Computed values

compound; symmetry; theory; result
YSnSi; Cmcm; r²SCAN; "convex hull distance ΔE_hull 41 meV atom⁻¹; cohesive energy 4.62 eV atom⁻¹; DOS(EF) 0.40 per eV per atom; unenhanced Sommerfeld coefficient γ 2.82 mJ/(mol K²); density 5.60 g/cc; formation energy with SOC -0.603 eV atom⁻¹"
Pd6InAs; P4/mmm; r²SCAN; "convex hull distance ΔE_hull 107 meV atom⁻¹; cohesive energy 4.09 eV atom⁻¹; DOS(EF) 0.29 per eV per atom; unenhanced Sommerfeld coefficient γ 5.60 mJ/(mol K²); density 11.09 g/cc"
Cs3Pb4F12; Im-3m; r²SCAN; "convex hull distance ΔE_hull 46 meV atom⁻¹; cohesive energy 3.87 eV atom⁻¹; DOS(EF) 0.15 per eV per atom; unenhanced Sommerfeld coefficient γ 6.8 mJ/(mol K²); density 5.65 g/cc; formation energy with SOC -2.539 eV atom⁻¹"
Sc2RuAg; Fm-3m; r²SCAN; "convex hull distance ΔE_hull 80 meV atom⁻¹; cohesive energy 4.75 eV atom⁻¹; DOS(EF) 0.56 per eV per atom; unenhanced Sommerfeld coefficient γ 5.32 mJ/(mol K²); density 6.96 g/cc"
Na4Ag; I4_1/a; r²SCAN; "convex hull distance ΔE_hull 68 meV atom⁻¹; cohesive energy 1.39 eV atom⁻¹; DOS(EF) 0.37 per eV per atom; unenhanced Sommerfeld coefficient γ 4.40 mJ/(mol K²); density 2.06 g/cc"
CsAg2Hg2F7; I4/mmm; r²SCAN; "convex hull distance ΔE_hull 50 meV atom⁻¹; cohesive energy 2.78 eV atom⁻¹; DOS(EF) 0.03 per eV per atom; unenhanced Sommerfeld coefficient γ 0.7 mJ/(mol K²); density 6.84 g/cc; formation energy with SOC -1.646 eV atom⁻¹"
Sc4Ir3Ag; P4/mmm; r²SCAN; "convex hull distance ΔE_hull 0.0 meV atom⁻¹; cohesive energy 5.97 eV atom⁻¹; DOS(EF) 0.34 per eV per atom; unenhanced Sommerfeld coefficient γ 6.48 mJ/(mol K²); density 10.29 g/cc; formation energy with SOC -0.918 eV atom⁻¹"
Ba8Rh3S; R-3m; r2SCAN+rVV10; "convex hull distance ΔE_hull 39 meV atom⁻¹; cohesive energy 3.72 eV atom⁻¹; DOS(EF) 0.53 per eV per atom; unenhanced Sommerfeld coefficient γ 15.0 mJ/(mol K²); density 4.64 g/cc"
CuSb2; P-3m1; r2SCAN+rVV10; "convex hull distance ΔE_hull 109 meV atom⁻¹; cohesive energy 3.13 eV atom⁻¹; DOS(EF) 0.43 per eV per atom; unenhanced Sommerfeld coefficient γ 3.06 mJ/(mol K²); density 7.56 g/cc; formation energy with SOC 0.110 eV atom⁻¹"
TiIrGa5; P4/mmm; r²SCAN; "convex hull distance ΔE_hull 43 meV atom⁻¹; cohesive energy 4.12 eV atom⁻¹; DOS(EF) 0.39 per eV per atom; unenhanced Sommerfeld coefficient γ 6.44 mJ/(mol K²); density 8.64 g/cc; formation energy with SOC -0.399 eV atom⁻¹"
Gd3Mg3InGa2; P-62m; r²SCAN; "convex hull distance ΔE_hull 0.0 meV atom⁻¹; cohesive energy 3.33 eV atom⁻¹; DOS(EF) 0.12 per eV per atom; unenhanced Sommerfeld coefficient γ 2.52 mJ/(mol K²); density 6.17 g/cc"
Sc6GaAs2S3; C2/m; r²SCAN; "convex hull distance ΔE_hull 43 meV atom⁻¹; cohesive energy 5.15 eV atom⁻¹; DOS(EF) 0.28 per eV per atom; unenhanced Sommerfeld coefficient γ 7.9 mJ/(mol K²); density 4.21 g/cc"
La3Ir3Sb4; I-43d; r²SCAN; "convex hull distance ΔE_hull 113 meV atom⁻¹; cohesive energy 5.23 eV atom⁻¹; DOS(EF) 0.70 per eV per atom; unenhanced Sommerfeld coefficient γ 16.4 mJ/(mol K²); density 9.90 g/cc; formation energy with SOC -0.882 eV atom⁻¹"
ScNiCuGa; F-43m; r²SCAN; "convex hull distance ΔE_hull 50 meV atom⁻¹; cohesive energy 4.31 eV atom⁻¹; DOS(EF) 0.53 per eV per atom; unenhanced Sommerfeld coefficient γ 5.00 mJ/(mol K²); density 7.06 g/cc"
Mn8N; P4_2/mnm; r²SCAN; "convex hull distance ΔE_hull 16 meV atom⁻¹; cohesive energy 3.56 eV atom⁻¹; DOS(EF) 0.60 per eV per atom; unenhanced Sommerfeld coefficient γ 12.78 mJ/(mol K²); density 6.15 g/cc"
PbTi4S8; R-3m; r²SCAN; "convex hull distance ΔE_hull 9 meV atom⁻¹; cohesive energy 4.90 eV atom⁻¹; DOS(EF) 0.48 per eV per atom; unenhanced Sommerfeld coefficient γ 14.7 mJ/(mol K²); density 3.75 g/cc; formation energy with SOC -1.400 eV atom⁻¹"
Fr2UTe3O12; R-3m; r²SCAN; "convex hull distance ΔE_hull 0.0 meV atom⁻¹; DOS(EF) 0.09 per eV per atom; unenhanced Sommerfeld coefficient γ 4.0 mJ/(mol K²); density 6.98 g/cc; formation energy with SOC -1.769 eV atom⁻¹"
Hf4FeRh3; P4/mmm; r²SCAN; "convex hull distance ΔE_hull 43 meV atom⁻¹; cohesive energy 6.52 eV atom⁻¹; DOS(EF) 0.60 per eV per atom; unenhanced Sommerfeld coefficient γ 11.36 mJ/(mol K²); density 13.23 g/cc; formation energy with SOC -0.724 eV atom⁻¹"
Ag5F6; C2/m; r²SCAN; "convex hull distance ΔE_hull 35 meV atom⁻¹; cohesive energy 2.96 eV atom⁻¹; DOS(EF) 0.31 per eV per atom; unenhanced Sommerfeld coefficient γ 8.0 mJ/(mol K²); density 6.53 g/cc"
Zr2Ni2In; Cmmm; r²SCAN; "convex hull distance ΔE_hull 33 meV atom⁻¹; cohesive energy 5.13 eV atom⁻¹; DOS(EF) 0.63 per eV per atom; unenhanced Sommerfeld coefficient γ 7.45 mJ/(mol K²); density 7.81 g/cc"
V3Se4S2; P-6m2; r2SCAN+rVV10; "convex hull distance ΔE_hull 47 meV atom⁻¹; cohesive energy 4.43 eV atom⁻¹; DOS(EF) 0.07 per eV per atom; unenhanced Sommerfeld coefficient γ 1.53 mJ/(mol K²); density 4.89 g/cc"
Mg4Pd2Au3; C2/m; r²SCAN; "convex hull distance ΔE_hull 26 meV atom⁻¹; cohesive energy 3.42 eV atom⁻¹; DOS(EF) 0.25 per eV per atom; unenhanced Sommerfeld coefficient γ 5.31 mJ/(mol K²); density 9.99 g/cc; formation energy with SOC -0.614 eV atom⁻¹"
Ti2FeCoPt2Al2; P-4m2; r²SCAN; "convex hull distance ΔE_hull 0.0 meV atom⁻¹; cohesive energy 5.48 eV atom⁻¹; DOS(EF) 0.36 per eV per atom; unenhanced Sommerfeld coefficient γ 6.88 mJ/(mol K²); density 9.74 g/cc; formation energy with SOC -0.818 eV atom⁻¹"
LiSrPd; P4/nmm; r²SCAN; "convex hull distance ΔE_hull 0.0 meV atom⁻¹; cohesive energy 2.92 eV atom⁻¹; DOS(EF) 0.39 per eV per atom; unenhanced Sommerfeld coefficient γ 2.73 mJ/(mol K²); density 4.70 g/cc"